| formula | symmetry | case | method | remark | result |
|---|---|---|---|---|---|
| lime (CaO) | - | +1.5% uniaxial deformation along [110] | rigid-ion Morse (force field) | - | energy relative to the unstrained cell 1.317 meV/atom; uniaxial stress, positive in tension 2.064 GPa |
| Ag2AuSbS4 | Pmn2_1, #31 | - | r²SCAN | - | bulk modulus 38 GPa |
| cubic CuCl (110) deposited on tetragonal Si3Ge (112) [diamond structure (110)] | - | - | r2SCAN+rVV10 | - | work of separation 1.29 J/m²; shortest distance across 2.20 Å |
| Hf3TiV8 | Cm, #8 | - | r²SCAN | - | calculated band gap with spin-orbit coupling 0.00 eV |
| Sc4Mo3 | Cmme | - | r²SCAN | - | states at the Fermi level 0.81 per eV per atom |
| vanadium tribromide | C2/m, #12 | - | LDA | - | density of states within about 0.2 eV of the Fermi level 0.986 states/eV per atom; spin polarisation near the Fermi level 100 %; largest spin moment on one atom 2.161 μB |
| Y4PdZn | F-43m, #216 | - | r2SCAN, from the Fermi surface | - | mean plasma frequency 1.51 eV |
| BaSrPdAl | R3m, #160 | (11-20)-oriented surface, 8.8 Å thick | HSE03 | - | calculated band gap 0.00 eV |
| Sr2Ti6O11N2 | Cm, #8 | - | r²SCAN | - | elastic constant (C46) 13.2 GPa |
| AlSnS2 | P3m1, #156 | - | r2SCAN+rVV10 | - | reflectance (450 nm) 28 %; reflectance (550 nm) 39 %; reflectance (633 nm) 43 %; reflectance (650 nm) 45 % |
| V5Mo4Co | P4/mmm | - | r²SCAN | - | unscreened plasma energy of free electrons 5.51 eV; least unscreened plasma energy over polarisations 4.41 eV; lowest plasmon 11.59 eV; plasmonic quality −ε1/ε2 at 633 nm 0.09; sunlight absorbed by an opaque piece 34 %; daylight through a 10 nm film 16 % |
| 6H-LiBa3Ir2O9 | - | - | r²SCAN | - | mean Bader charge (Li) 0.92 e; mean Bader charge (Ba) 1.62 e; mean Bader charge (Ir) 2.01 e; mean Bader charge (O) -1.09 e |
| La3FeAu | C2/m, #12 | - | r²SCAN | - | largest spin moment within a sphere 2.51 μB |
| BaPb2MnCl8 | P2/m | - | r2SCAN+U+rVV10 | - | net magnetic moment 0.00 μB/atom |
| Mg3HfTi2N6 | C2/m, #12 | - | HSE06+SOC | - | undoped conductivity over relaxation time (best conducting, 900 K) 0.0011 ×10¹⁸ per Ω m s; undoped conductivity over relaxation time (second, 900 K) 0.0011 ×10¹⁸ per Ω m s; undoped conductivity over relaxation time (third, 900 K) 0.00072 ×10¹⁸ per Ω m s |
| Ta2Pd3S8 | Pbam, #55 | - | r²SCAN | - | gap slope with pressure -97.0 meV/GPa; calculated gap slope with log volume 2.27 eV; calculated least direct gap slope with log volume 1.59 eV; hydrostatic bulk modulus 23.4 GPa |
| MnTaMoO6 | P4_2nm, #102 | - | r2SCAN+U and HSE06 | signs depend on the cell's orientation | piezoelectric stress coefficient (e15) 0.89 C/m²; piezoelectric stress coefficient (e31) -0.54 C/m²; piezoelectric stress coefficient (e33) 0.42 C/m² |
| MnP-type iridium monosilicide | Pnma, #62 | - | r²SCAN | - | reflectance (450 nm) 43 %; reflectance (550 nm) 37 %; reflectance (633 nm) 36 %; reflectance (650 nm) 35 % |
| Gd2HfO5 | C2/c, #15 | - | r²SCAN | - | mean Bader basin volume (Gd) 15.3 Å³; mean Bader basin volume (Hf) 10.0 Å³; mean Bader basin volume (O) 15.1 Å³ |
| AlBAs2 | P-4m2, #115 | - | RS-DDH | - | calculated band gap 1.18 eV |
| CuTaF6 | R-3, #148 | - | r²SCAN | - | energy above hull 55 meV/atom; cohesive energy 5.05 eV/atom; density 5.32 g/cm³; formation energy with spin-orbit coupling -2.907 eV/atom |
| RbCoScS3 | P2_1/m, #11 | - | r²SCAN | - | volume 24.4 Å³/atom |
| Ba6RhPt2 | Pnnm, #58 | - | r²SCAN | - | elastic constant (C11) 28.9 GPa; elastic constant (C12) 11.9 GPa; elastic constant (C13) 13.4 GPa; elastic constant (C22) 39.7 GPa; elastic constant (C23) 15.7 GPa; elastic constant (C33) 36.8 GPa |
| Zr4TeO11 | P-1 | - | HSE | - | calculated least direct gap 4.11 eV; density 4.65 g/cm³ |